r2SCAN gives IrPTe in No. 61 a frequency of the strongest IR mode of 369 1/cm, an IR intensity of the most intense mode of 183 km/mol, a total infrared absorption intensity of 1159 km/mol and a highest polar LO phonon frequency of 408 1/cm.
r2SCAN predicts that Hf(P₂S₆)₂ in No. 88 has a frequency of the strongest IR mode of 549 1/cm, an IR intensity of the most intense mode of 1750 km/mol, a total infrared absorption intensity of 6992 km/mol and a highest polar LO phonon frequency of 627 1/cm.
r2SCAN gives Bi2ZnF8 in C2/m a frequency of the strongest IR mode of 133 1/cm, an IR intensity of the most intense mode of 760 km/mol, a total infrared absorption intensity of 4108 km/mol and a highest polar LO phonon frequency of 576 1/cm.
r²SCAN+rVV10 and r²SCAN gives Ge₄Te₃Se in No. 160 a frequency of the strongest IR mode of 88 1/cm, an IR intensity of the most intense mode of 3228 km/mol, a total infrared absorption intensity of 6267 km/mol and a highest polar LO phonon frequency of 184 1/cm.
r2SCAN predicts that CaSnTeO₆ in No. 149 has a frequency of the strongest IR mode of 531 1/cm, an IR intensity of the most intense mode of 2411 km/mol, a total infrared absorption intensity of 5525 km/mol and a highest polar LO phonon frequency of 719 1/cm.
r2SCAN predicts that CaMgIn₄S₈ in No. 160 has a frequency of the strongest IR mode of 200 1/cm, an IR intensity of the most intense mode of 2365 km/mol, a total infrared absorption intensity of 6330 km/mol and a highest polar LO phonon frequency of 378 1/cm.
r²SCAN+rVV10 and r²SCAN gives GeF₂ in No. 19 a frequency of the strongest IR mode of 398 1/cm, an IR intensity of the most intense mode of 270 km/mol, a total infrared absorption intensity of 1256 km/mol and a highest polar LO phonon frequency of 595 1/cm.
r²SCAN+rVV10 and r²SCAN predicts that RbNaS in No. 129 has a frequency of the strongest IR mode of 204 1/cm, an IR intensity of the most intense mode of 309 km/mol, a total infrared absorption intensity of 524 km/mol and a highest polar LO phonon frequency of 279 1/cm.
r²SCAN+rVV10 and r²SCAN gives In2Se3 in Cc a frequency of the strongest IR mode of 181 1/cm, an IR intensity of the most intense mode of 176 km/mol, a total infrared absorption intensity of 858 km/mol and a highest polar LO phonon frequency of 249 1/cm.
r2SCAN predicts that KZnBe3F9 in P-6c2 has a frequency of the strongest IR mode of 756 1/cm, an IR intensity of the most intense mode of 1994 km/mol, a total infrared absorption intensity of 5137 km/mol and a highest polar LO phonon frequency of 986 1/cm.
r²SCAN+rVV10 and r²SCAN predicts that HgCd₄S₅ in No. 160 has a frequency of the strongest IR mode of 236 1/cm, an IR intensity of the most intense mode of 1076 km/mol, a total infrared absorption intensity of 3042 km/mol and a highest polar LO phonon frequency of 299 1/cm.
r2SCAN predicts that CoSbS in No. 198 has a frequency of the strongest IR mode of 219 1/cm, an IR intensity of the most intense mode of 619 km/mol, a total infrared absorption intensity of 979 km/mol and a highest polar LO phonon frequency of 355 1/cm.
r²SCAN+rVV10 and r²SCAN predicts that Cs₂S₂ in No. 71 has a frequency of the strongest IR mode of 127 1/cm, an IR intensity of the most intense mode of 119 km/mol, a total infrared absorption intensity of 322 km/mol and a highest polar LO phonon frequency of 170 1/cm.
r²SCAN+rVV10 and r²SCAN gives AgIn₃P₂Se₂ in No. 115 a frequency of the strongest IR mode of 307 1/cm, an IR intensity of the most intense mode of 982 km/mol, a total infrared absorption intensity of 2077 km/mol and a highest polar LO phonon frequency of 335 1/cm.
r2SCAN gives BeCdGe₂As₄ in No. 82 a frequency of the strongest IR mode of 440 1/cm, an IR intensity of the most intense mode of 716 km/mol, a total infrared absorption intensity of 1531 km/mol and a highest polar LO phonon frequency of 473 1/cm.
r2SCAN gives BaCa₂In₆O₁₂ in No. 174 a frequency of the strongest IR mode of 350 1/cm, an IR intensity of the most intense mode of 3398 km/mol, a total infrared absorption intensity of 14217 km/mol and a highest polar LO phonon frequency of 618 1/cm.
r²SCAN+rVV10 and r²SCAN predicts that Ag2SiSe3 in Cmc21 has a frequency of the strongest IR mode of 308 1/cm, an IR intensity of the most intense mode of 414 km/mol, a total infrared absorption intensity of 1384 km/mol and a highest polar LO phonon frequency of 472 1/cm.
r²SCAN+rVV10 and r²SCAN gives BaAg₂SiTe₃S in No. 8 a frequency of the strongest IR mode of 503 1/cm, an IR intensity of the most intense mode of 564 km/mol, a total infrared absorption intensity of 1737 km/mol and a highest polar LO phonon frequency of 520 1/cm.
r²SCAN+U and HSE06 gives CuCoAs₂O₇ in No. 1 a frequency of the strongest IR mode of 772 1/cm, an IR intensity of the most intense mode of 1168 km/mol, a total infrared absorption intensity of 6849 km/mol and a highest polar LO phonon frequency of 989 1/cm.
r2SCAN gives magnesite (MgCO3) in R-3c a frequency of the strongest IR mode of 1439 1/cm, an IR intensity of the most intense mode of 2510 km/mol, a total infrared absorption intensity of 3600 km/mol and a highest polar LO phonon frequency of 1606 1/cm.
r²SCAN+rVV10 and r²SCAN predicts that Sn₂P₂S₆ in No. 148 has a frequency of the strongest IR mode of 554 1/cm, an IR intensity of the most intense mode of 3046 km/mol, a total infrared absorption intensity of 5246 km/mol and a highest polar LO phonon frequency of 588 1/cm.
r²SCAN+rVV10 and r²SCAN predicts that 1T-PtS2 in P-3m1 has a frequency of the strongest IR mode of 310 1/cm, an IR intensity of the most intense mode of 408 km/mol, a total infrared absorption intensity of 408 km/mol and a highest polar LO phonon frequency of 328 1/cm.
r²SCAN and HSE06 gives Gd₂MoO₆ in No. 121 a frequency of the strongest IR mode of 800 1/cm, an IR intensity of the most intense mode of 2877 km/mol, a total infrared absorption intensity of 8238 km/mol and a highest polar LO phonon frequency of 985 1/cm.
r2SCAN gives CaHfGeO5 in C2/c a frequency of the strongest IR mode of 544 1/cm, an IR intensity of the most intense mode of 1266 km/mol, a total infrared absorption intensity of 6873 km/mol and a highest polar LO phonon frequency of 843 1/cm.